At the MACE-MPA-0 (machine-learned potential) level, ordered Sr₀.₇₅Ca₀.₂₅S in Pm3̄m shows a conventional cell volume (8 atoms) of 214.3 Å³ and a volume per atom of 26.78 Å³.
At the DFT-r2SCAN level, Sr₂Pb₂HoCu₃O₈ in P4/mmm shows a unit cell volume (Z = 1) of 226.9 Å³.